Calculated properties

C12H11BrN2O2 in No. 2 by r²SCAN+rVV10 shifted to the HSE06 gap → refractive index at 589 nm (at 21° from b) 1.54, refractive index at 589 nm (perpendicular to the bc plane) 1.84, refractive index at 589 nm (at 29° from c) 2.29